DFT results

BaCu2InS4 (I-42m) by r2SCAN => electrons per atom (filled shells, Ba 5p) 6.0, band centre from the Fermi level (filled shells, Ba 5p) -12.24 eV, electrons per atom (filled shells, Cu 3d) 9.7, band centre from the Fermi level (filled shells, Cu 3d) -2.20 eV, electrons per atom (filled shells, In 5s) 1.0, band centre from the Fermi level (filled shells, In 5s) -6.89 eV
tetragonal ordered LaAg2Ga1.5Al0.5 (P-4m2, tetragonal) by r2SCAN => electrons per atom (filled shells, Ga 4s) 1.3, band centre from the Fermi level (filled shells, Ga 4s) -6.36 eV, electrons per atom (filled shells, Ga 4p) 2.4, band centre from the Fermi level (filled shells, Ga 4p) -2.28 eV, electrons per atom (filled shells, Al 3p) 2.2, band centre from the Fermi level (filled shells, Al 3p) -2.66 eV
tetragonal ordered MnCoNiIn0.5Al0.5 (P-4m2, tetragonal) by r2SCAN => electrons per atom (filled shells, In 5s) 1.3, band centre from the Fermi level (filled shells, In 5s) -6.86 eV, electrons per atom (filled shells, In 5p) 2.8, band centre from the Fermi level (filled shells, In 5p) -3.54 eV, electrons per atom (filled shells, Al 3p) 2.7, band centre from the Fermi level (filled shells, Al 3p) -3.60 eV
monoclinic Mo2Nb4Ti3 (C2/m, monoclinic) by r2SCAN => electrons per atom (filled shells, Ti 3d) 2.8, band centre from the Fermi level (filled shells, Ti 3d) -1.45 eV, electrons per atom (filled shells, Nb 4d) 4.4, band centre from the Fermi level (filled shells, Nb 4d) -1.73 eV, electrons per atom (filled shells, Mo 4d) 5.4, band centre from the Fermi level (filled shells, Mo 4d) -1.96 eV
orthorhombic Ba7Se5S (Cmcm, orthorhombic) by r2SCAN+rVV10 => electrons per atom (filled shells, Ba 5p) 6.0, band centre from the Fermi level (filled shells, Ba 5p) -14.69 eV, electrons per atom (filled shells, Se 4p) 5.4, band centre from the Fermi level (filled shells, Se 4p) -3.64 eV, electrons per atom (filled shells, S 3p) 5.4, band centre from the Fermi level (filled shells, S 3p) -3.89 eV
Ba4ZnGa3 (Pmm2) by r2SCAN => electrons per atom (filled shells, Ga 4p) 3.1, band centre from the Fermi level (filled shells, Ga 4p) -1.62 eV
hexagonal Ga6Ni4La (P-6m2, hexagonal) by r2SCAN => electrons per atom (filled shells, La 5d) 2.3, band centre from the Fermi level (filled shells, La 5d) -2.83 eV, electrons per atom (filled shells, La 4f) 0.2, band centre from the Fermi level (filled shells, La 4f) -1.74 eV, electrons per atom (filled shells, Ni 3d) 8.9, band centre from the Fermi level (filled shells, Ni 3d) -2.01 eV
orthorhombic Al5Cu3Y2 (Ibam, orthorhombic) by r2SCAN => electrons per atom (filled shells, Y 4d) 2.2, band centre from the Fermi level (filled shells, Y 4d) -2.07 eV, electrons per atom (filled shells, Cu 3d) 9.7, band centre from the Fermi level (filled shells, Cu 3d) -3.66 eV, electrons per atom (filled shells, Al 3p) 2.4, band centre from the Fermi level (filled shells, Al 3p) -2.97 eV
antiperovskite SnNd3N (Pm-3m, cubic) by r2SCAN+rVV10 => electrons per atom (filled shells, Nd 5d) 2.0, band centre from the Fermi level (filled shells, Nd 5d) -2.28 eV, electrons per atom (filled shells, Sn 5s) 1.4, band centre from the Fermi level (filled shells, Sn 5s) -7.66 eV, electrons per atom (filled shells, Sn 5p) 3.0, band centre from the Fermi level (filled shells, Sn 5p) -2.37 eV
cubic Ni3S4 (Fd-3m, cubic) by r2SCAN => electrons per atom (filled shells, Ni 3d) 8.6, band centre from the Fermi level (filled shells, Ni 3d) -2.82 eV, electrons per atom (filled shells, S 3p) 4.6, band centre from the Fermi level (filled shells, S 3p) -4.48 eV
triclinic C16H28N2NiO8 (P-1, triclinic) by r2SCAN+rVV10 => electrons per atom (filled shells, N 2p) 3.4, band centre from the valence band top (filled shells, N 2p) -5.55 eV, electrons per atom (filled shells, H 1s) 0.7, band centre from the valence band top (filled shells, H 1s) -6.12 eV, electrons per atom (filled shells, Ni 3d) 8.3, band centre from the valence band top (filled shells, Ni 3d) -2.08 eV
orthorhombic In6Sr5Ba (Cmmm, orthorhombic) by r2SCAN => electrons per atom (filled shells, Ba 5p) 5.9, band centre from the Fermi level (filled shells, Ba 5p) -13.91 eV, electrons per atom (filled shells, In 5s) 1.6, band centre from the Fermi level (filled shells, In 5s) -5.13 eV, electrons per atom (filled shells, In 5p) 2.6, band centre from the Fermi level (filled shells, In 5p) -1.18 eV
hexagonal In3CoMg2 (P63/mmc, hexagonal) by r2SCAN => electrons per atom (filled shells, Co 3d) 8.0, band centre from the Fermi level (filled shells, Co 3d) -1.64 eV, electrons per atom (filled shells, In 5s) 1.2, band centre from the Fermi level (filled shells, In 5s) -5.83 eV, electrons per atom (filled shells, In 5p) 2.7, band centre from the Fermi level (filled shells, In 5p) -3.40 eV
monoclinic Pt2Ni2Hf3As4 (Pm, monoclinic) by r2SCAN => electrons per atom (filled shells, Hf 5d) 3.1, band centre from the Fermi level (filled shells, Hf 5d) -3.48 eV, electrons per atom (filled shells, Ni 3d) 8.9, band centre from the Fermi level (filled shells, Ni 3d) -2.42 eV, electrons per atom (filled shells, Pt 5d) 8.8, band centre from the Fermi level (filled shells, Pt 5d) -4.13 eV
tetragonal CuIr9Nb2 (P4/mmm, tetragonal) by r2SCAN => electrons per atom (filled shells, Nb 4d) 4.1, band centre from the Fermi level (filled shells, Nb 4d) -3.63 eV, electrons per atom (filled shells, Ir 5d) 7.9, band centre from the Fermi level (filled shells, Ir 5d) -3.41 eV, electrons per atom (filled shells, Cu 3d) 9.7, band centre from the Fermi level (filled shells, Cu 3d) -2.84 eV
monoclinic CrBaSe2F (P21/m, monoclinic) by r2SCAN => electrons per atom (filled shells, Ba 5p) 6.0, band centre from the valence band top (filled shells, Ba 5p) -12.66 eV, electrons per atom (filled shells, Cr 3d) 4.5, band centre from the valence band top (filled shells, Cr 3d) -1.98 eV, electrons per atom (filled shells, Se 4p) 4.9, band centre from the valence band top (filled shells, Se 4p) -2.13 eV
orthorhombic RaB2O4 (Pbcn, orthorhombic) by r2SCAN => electrons per atom (filled shells, B 2p) 1.1, band centre from the valence band top (filled shells, B 2p) -4.69 eV, electrons per atom (filled shells, O 2p) 5.0, band centre from the valence band top (filled shells, O 2p) -2.65 eV
La3Zn3SbSi2O14 (P321) by r2SCAN => electrons per atom (filled shells, Sb 5s) 0.7, band centre from the valence band top (filled shells, Sb 5s) -7.49 eV, electrons per atom (filled shells, Sb 5p) 1.0, band centre from the valence band top (filled shells, Sb 5p) -4.21 eV, electrons per atom (filled shells, Si 3p) 0.9, band centre from the valence band top (filled shells, Si 3p) -4.18 eV
Pu2F5 (C2/c) by r2SCAN+U => electrons per atom (filled shells, Pu 6d) 0.8, band centre from the valence band top (filled shells, Pu 6d) -7.94 eV, electrons per atom (filled shells, Pu 5f) 5.5, band centre from the valence band top (filled shells, Pu 5f) -1.15 eV, electrons per atom (filled shells, F 2p) 5.5, band centre from the valence band top (filled shells, F 2p) -7.40 eV
tetragonal Ru3MnNb4 (P4/mmm, tetragonal) by r2SCAN => electrons per atom (filled shells, Nb 4d) 4.1, band centre from the Fermi level (filled shells, Nb 4d) -3.23 eV, electrons per atom (filled shells, Mn 3d) 5.9, band centre from the Fermi level (filled shells, Mn 3d) -2.26 eV, electrons per atom (filled shells, Ru 4d) 7.3, band centre from the Fermi level (filled shells, Ru 4d) -3.29 eV
monoclinic Al2MgGeO6 (C2/c, monoclinic) by r2SCAN => electrons per atom (filled shells, O 2p) 5.2, band centre from the valence band top (filled shells, O 2p) -2.87 eV
cubic double perovskite ReZnBa2O6 by r2SCAN => electrons per atom (filled shells, Ba 5p) 5.9, band centre from the valence band top (filled shells, Ba 5p) -12.58 eV, electrons per atom (filled shells, Zn 3d) 9.9, band centre from the valence band top (filled shells, Zn 3d) -6.69 eV, electrons per atom (filled shells, Re 5d) 4.0, band centre from the valence band top (filled shells, Re 5d) -6.10 eV
tetragonal Ga2Pt9Sb (P4/mmm, tetragonal) by r2SCAN => electrons per atom (filled shells, Pt 5d) 9.0, band centre from the Fermi level (filled shells, Pt 5d) -3.57 eV, electrons per atom (filled shells, Ga 4s) 1.3, band centre from the Fermi level (filled shells, Ga 4s) -7.04 eV, electrons per atom (filled shells, Ga 4p) 2.1, band centre from the Fermi level (filled shells, Ga 4p) -5.14 eV
triclinic PdTeICl (P-1, triclinic) by r2SCAN+rVV10 => electrons per atom (filled shells, Pd 4d) 9.1, band centre from the valence band top (filled shells, Pd 4d) -2.97 eV, electrons per atom (filled shells, Te 5s) 1.9, band centre from the valence band top (filled shells, Te 5s) -11.30 eV, electrons per atom (filled shells, Te 5p) 3.6, band centre from the valence band top (filled shells, Te 5p) -3.70 eV
rhombohedral OsCa3LiO6 (R-3c, rhombohedral) by r2SCAN => electrons per atom (filled shells, Os 5d) 5.3, band centre from the valence band top (filled shells, Os 5d) -4.47 eV, electrons per atom (filled shells, O 2p) 5.2, band centre from the valence band top (filled shells, O 2p) -3.32 eV
ScPdPtAg (Pmmm) by r2SCAN => electrons per atom (filled shells, Sc 3d) 1.8, band centre from the Fermi level (filled shells, Sc 3d) -3.56 eV, electrons per atom (filled shells, Pd 4d) 9.3, band centre from the Fermi level (filled shells, Pd 4d) -3.62 eV, electrons per atom (filled shells, Pt 5d) 9.1, band centre from the Fermi level (filled shells, Pt 5d) -3.77 eV
rhombohedral ThAc3Rb3Se8 (R-3m, rhombohedral) by r2SCAN+rVV10 => electrons per atom (filled shells, Rb 4p) 6.0, band centre from the valence band top (filled shells, Rb 4p) -9.86 eV, electrons per atom (filled shells, Ac 6d) 1.7, electrons per atom (filled shells, Ac 5f) 0.4, band centre from the valence band top (filled shells, Ac 5f) -1.72 eV, electrons per atom (filled shells, Th 6d) 2.2
monoclinic BaCm2F8 (C2/m, monoclinic) by r2SCAN => electrons per atom (filled shells, Ba 5p) 5.9, band centre from the valence band top (filled shells, Ba 5p) -10.65 eV, electrons per atom (filled shells, Cm 6d) 0.9, band centre from the valence band top (filled shells, Cm 6d) -4.24 eV, electrons per atom (filled shells, Cm 5f) 7.1, band centre from the valence band top (filled shells, Cm 5f) -0.35 eV
monoclinic ZrGa2Br4Cl2 (C2/m, monoclinic) by r2SCAN+rVV10 => electrons per atom (filled shells, Cl 3p) 5.4, band centre from the valence band top (filled shells, Cl 3p) -2.39 eV
monoclinic Hf2As2O12S (Cc, monoclinic) by r2SCAN => electrons per atom (filled shells, S 3p) 1.2, band centre from the valence band top (filled shells, S 3p) -6.56 eV, electrons per atom (filled shells, O 2p) 4.9, band centre from the valence band top (filled shells, O 2p) -2.38 eV
K2Np2Se5 (Cmce) by r2SCAN+rVV10 => electrons per atom (filled shells, K 3p) 6.0, electrons per atom (filled shells, Np 6d) 2.3, electrons per atom (filled shells, Np 5f) 4.0, electrons per atom (filled shells, Se 4p) 4.6
monoclinic Ga2Cu4Ba3 (C2/m, monoclinic) by r2SCAN => electrons per atom (filled shells, Ba 5p) 6.0, band centre from the Fermi level (filled shells, Ba 5p) -14.14 eV, electrons per atom (filled shells, Cu 3d) 9.8, band centre from the Fermi level (filled shells, Cu 3d) -3.03 eV, electrons per atom (filled shells, Ga 4s) 1.5, band centre from the Fermi level (filled shells, Ga 4s) -6.31 eV